DFT results

Q: What does r2SCAN give for tetragonal PdHgIn4 in No. 123?
A: The unit-cell volume is 145.9 Å³, the number of atoms in the cell is 6 and the volume per atom is 24.31 Å³.

Task: estimate the r2SCAN result for hexagonal TaSeS in No. 186.
Answer: volume of the conventional unit cell (Z = 2) 131.6 Å³

Q: What does AM05 give for FeSi-type ruthenium monosilicide?
A: The volume of the unit cell (8 atoms) is 102.4 Å³.

Task: estimate the rev-vdW-DF2 result for tetragonal PtRhB2 in No. 119.
Answer: cell volume 108.2 Å³ and number of formula units Z 2

Q: What does r2SCAN+SOC give for monoclinic Ba2CaLaTe4 in No. 10?
A: The volume of the unit cell (Z = 1) is 304.7 Å³.

Q: What does r2SCAN give for hexagonal Hf4AuC2Bi in No. 187?
A: The volume of the unit cell (8 atoms) is 137.7 Å³.

Task: estimate the PBEsol result for TiCo2PtSi4 in Pm.
Answer: unit cell volume (Z = 1) 107.4 Å³ and volume per atom 13.43 Å³

Task: estimate the r2SCAN result for hexagonal Cr47FeC48 in No. 189.
Answer: unit cell volume 784.3 Å³, number of formula units Z 1 and volume per atom 8.170 Å³

Task: estimate the AM05 result for Bi2Hg3S2Cl8 in C2/m.
Answer: volume of the conventional unit cell (30 atoms) 822.0 Å³

Task: estimate the PET-OMAD-S (machine-learned potential) result for tetragonal Nb4N3.
Answer: cell volume V 163.4 Å³, number of formula units Z 2 and volume per atom 11.67 Å³

Q: What does r2SCAN give for Sm4Sc22Au7 in R-3?
A: The volume of the unit cell (hexagonal axes) is 4637 Å³ and the number of atoms in the cell is 198.

Task: estimate the PET-OMat-S (machine-learned potential) result for orthorhombic TiNbCo2Cu in No. 26.
Answer: volume of the conventional unit cell 137.8 Å³ and number of atoms in the cell 10

Q: What does r2SCAN+rVV10 give for rhombohedral Na3Au3Bi2 in No. 166?
A: The unit cell volume (hexagonal axes) is 601.9 Å³ and the number of formula units Z is 3.

Task: estimate the PBEsol result for tetragonal NiCu4Al2 in No. 107.
Answer: cell volume V 171.3 Å³, number of atoms in the cell 14 and volume per atom 12.24 Å³

Task: estimate the PBE result for orthorhombic CaHgF4 in No. 65.
Answer: volume of the conventional unit cell (12 atoms) 205.5 Å³

Q: What does r2SCAN give for tetragonal V2Sn in No. 139?
A: The volume of the conventional unit cell is 94.24 Å³ and the number of atoms in the cell is 6.